DFT results

r²SCAN gives Al3BN2P2 [P-4m2] an enthalpy of formation of -0.88 eV/atom.
r2SCAN+rVV10 gives Ba4Se2BrCl [P2/m] an enthalpy of formation of -2.23 eV/atom.
MS2 gives CeCo3B2 [P6/mmm] an enthalpy of formation of -0.37 eV/atom.
HSE gives Ge3Si3C2 [Cm] an enthalpy of formation of 0.28 eV/atom.
PET-OMat-S (machine-learned potential) predicts that TiCuAl2 [R3m] has an enthalpy of formation of -0.20 eV/atom.
GGA-PBEsol predicts that Ca4AsP11 [P1] has an enthalpy of formation of -0.58 eV/atom.
GGA-PBEsol gives Hf3Ti5Si8 [Pm] an enthalpy of formation of -0.86 eV/atom.
r2SCAN+U gives HfWO4 [P2_1] an enthalpy of formation of -2.91 eV/atom.
r²SCAN predicts that La3Y2Si5 [C2/m] has an enthalpy of formation of -0.79 eV/atom.
r2SCAN+U+rVV10 gives RbCo2RhCl8 [R-3] an enthalpy of formation of -1.14 eV/atom.
r2SCAN+D3(BJ) predicts that RaAl2Br6 [R3] has an enthalpy of formation of -1.70 eV/atom.
r²SCAN predicts that MnPt9In2 [P4/mmm] has an enthalpy of formation of -0.45 eV/atom.
r²SCAN gives Sr2RuNbO6 [I4122] an enthalpy of formation of -2.67 eV/atom.
r²SCAN predicts that MoRu7 [P-6m2] has an enthalpy of formation of -0.04 eV/atom.
HSE predicts that oP10-CrB4 (remark: doubtful: it includes the strain energy of another functional's geometry) has an enthalpy of formation of -0.13 eV/atom.
LDA gives Ba4Sr8Ca [R-3m] an enthalpy of formation of 0.01 eV/atom.
B3LYP predicts that NaLiAlBTe4 [I-4] has an enthalpy of formation of -0.62 eV/atom.
r²SCAN gives CaIrMnSi2 [I-4m2] an enthalpy of formation of -0.77 eV/atom.
r²SCAN predicts that MnPt4 [I4/m] has an enthalpy of formation of -0.35 eV/atom.
r2SCAN+rVV10 predicts that BeB10C4 [C2] has an enthalpy of formation of -0.01 eV/atom.
r2SCAN+U gives FeAu2AlO4 [C2/m] an enthalpy of formation of -1.62 eV/atom.
r²SCAN gives MgCd3Te3Se [R3m] an enthalpy of formation of -0.74 eV/atom.
HSE predicts that SnP2O7 [P6_3/m] has an enthalpy of formation of -2.15 eV/atom.
r2SCAN+D3(BJ)-ATM gives Mg2Sc2N2SO [I4/mmm] an enthalpy of formation of -2.03 eV/atom.
HSE predicts that KRbCdSnCl6 [R3] has an enthalpy of formation of -1.53 eV/atom.
r²SCAN gives Li4SrCaSi2O8 [Pbcm] an enthalpy of formation of -2.91 eV/atom.
r2SCAN+SOC gives Cs2CaZn2S4 [C2/m] an enthalpy of formation of -1.49 eV/atom.
MS0 gives Ti2Ta2CoAl7 [Imm2] (remark: doubtful: it includes the strain energy of another functional's geometry) an enthalpy of formation of -0.35 eV/atom.
r²SCAN gives Y6IrS4 [Cmcm] an enthalpy of formation of -1.86 eV/atom.
WC gives MgSiAsP [I212121] (remark: doubtful: it includes the strain energy of another functional's geometry) an enthalpy of formation of -0.36 eV/atom.
r2SCAN+rVV10 gives P2-NaCoO2 an enthalpy of formation of -1.62 eV/atom.
r2SCAN+U predicts that In2VO5 [Cmcm] has an enthalpy of formation of -2.04 eV/atom.